When monoclinic Al2B4As3PSb2 (Cm, no. 8) (+3% uniaxial strain along [010]) is calculated with HSE06, the largest Sb–ligand distance in the first coordination shell is 2.288 Å and the mean transverse strain ε_trans is -0.521 %.

We ran r2SCAN on monoclinic MnSbS2Br (C2/m, no. 12) (-1% biaxial strain in the (001) plane) and found that its largest Sb–ligand distance in the first coordination shell is 3.015 Å and its out-of-plane strain ε_⊥ for the (001) orientation is 0.837 %.